First-principles data

With DFT-r2SCAN, we obtain for TcO2F (Imma) a closest Tc–O contact distance of 1.81 Å and a closest Tc–F contact distance of 2.06 Å. With r2SCAN+rVV10, we obtain for Ca5GeBr12 (C2/m) (evaluated at temperature T = 300 K) a median group velocity of heat-carrying phonons along the direction of lowest thermal conductivity of 1.1 km s⁻¹ and a median lifetime of the phonons responsible for heat conduction along the hardest heat-flow direction of 20 ps. With r2SCAN+rVV10, we obtain for the (101) face of anti-K2NiF4-type Ba4As2O (a half-occupied layer of BaO termination above Ba) a γ_surf of 0.58 J/m². With strained cells' stresses (r2SCAN), we obtain for CsNaGa2H8 (R-3) an AMSET input longitudinal modulus of 19 GPa. Calculations on AgNiCl4 (P2/m) with r2SCAN+U+rVV10 yield a net magnetization of 0.00 Bohr magnetons per atom. With DFT-HSE06, we obtain for CsNO2 (P3121) a calculated band gap Eg of 4.24 eV. Calculations on Na3NpS4 (P2/c) with r2SCAN shifted to the HSE06 gap yield a calculated energy difference ΔE (absorption onset minus band gap) of 0.14 eV, a photon energy hν at the 10 per micron onset of direct absorption of 1.32 eV, an absorption coefficient at 589 nm from direct transitions of 13 per μm and an ideal solar cell efficiency η (thickness L = 0.5 μm, direct absorption) of 28.0 %. With r2SCAN with spin–orbit coupling, we obtain for Li2SnSe3 (Cc) an intrinsic Seebeck coefficient along the direction of highest electrical conductivity at 900 K of -463 uV/K, a zero-doping Seebeck coefficient at 900 K in the second most conductive principal direction of -482 uV/K and an undoped Seebeck coefficient along the third-best conducting direction at 900 K of -399 uV/K.